Formula & Symmetry & Theory & Result \\
\hline
Ta9W12SnBi & P4mm & r2SCAN meta-GGA & volume of the unit cell (23 atoms) 407.8 Å³; volume per atom 17.73 Å³ \\
RbAuI3 & C2/m & r2SCAN meta-GGA & volume of the unit cell 843.2 Å³; number of formula units Z 4; volume per atom 42.16 Å³ \\
wurtzite ZnS & P63mc & Stillinger-Weber (force field) & volume of the unit cell (Z = 2) 79.00 Å³ \\
trigonal Ba2CdH6 & P-3m1 & revTPSS & volume of the unit cell (Z = 1) 128.7 Å³; volume per atom 14.30 Å³ \\
hexagonal CuAl & P-6m2 & DFT (PBEsol) & volume of the unit cell (2 atoms) 26.52 Å³ \\
tetragonal Ca2Zn3La & P4/mmm & SevenNet-0 (machine-learned potential) & volume of the unit cell 153.7 Å³; number of formula units Z 1 \\
ZnTe & - & DFT (PBEsol) & volume of the unit cell (Z = 4) 223.4 Å³ \\
rhombohedral AgInS2 & R-3m & r²SCAN+rVV10 & volume of the unit cell (hexagonal axes, Z = 3) 235.6 Å³ \\
orthorhombic Li2BeSiO4 & C2221 & r2SCAN meta-GGA & volume of the unit cell (32 atoms) 287.7 Å³ \\
monoclinic Ta2Te3 & C2/m & r²SCAN+D3(BJ) & volume of the unit cell 525.9 Å³; number of formula units Z 4 \\
Mg2VAs3 & Cmc21 & HSE06 hybrid DFT & volume of the unit cell (Z = 4) 596.7 Å³ \\
Al4GaN5 & Immm & r2SCAN meta-GGA & volume of the unit cell 169.4 Å³; number of formula units Z 2 \\
YLu3Zn4P4O4 & Pm & DFT (PBEsol) & volume of the unit cell 249.7 Å³; number of formula units Z 1 \\
monoclinic KNpV2O8 & C2/m & r2SCAN meta-GGA & volume of the unit cell (Z = 2) 422.6 Å³ \\
Ag3In2Sn & P4/mmm & DFT-LDA & volume of the unit cell (6 atoms) 117.9 Å³ \\
tetragonal Ti5SnSi2 & I4/mcm & r2SCAN meta-GGA & volume of the unit cell 530.7 Å³; number of formula units Z 4 \\
AlAu2Cu9 & P-3m1 & optPBE-vdW & volume of the unit cell 161.6 Å³; number of formula units Z 1; volume per atom 13.47 Å³ \\
monoclinic SnO2 & C2/m & DFT (PBE) & volume of the unit cell (24 atoms) 349.2 Å³ \\
monoclinic Sr2ZnN2O8 & C2/m & HSE06 hybrid DFT & volume of the unit cell (Z = 2) 341.8 Å³ \\
monoclinic Pt2Pd5 & C2/m & r2SCAN meta-GGA & volume of the unit cell 210.6 Å³; number of atoms in the cell 14 \\
monoclinic In4GaP2Sb3 & Cm & DFT (PBEsol) & volume of the unit cell 588.4 Å³; number of formula units Z 2 \\
Sr2UNpN6 & C2/m & r2SCAN meta-GGA & volume of the unit cell (20 atoms) 300.2 Å³; volume per atom 15.01 Å³ \\
InTiO3 & P2/m & r²SCAN+U & volume of the unit cell 130.5 Å³; number of formula units Z 2 \\
hexagonal NbBr2Cl3 & P63/mmc & optB86b-vdW & volume of the unit cell (12 atoms) 400.2 Å³ \\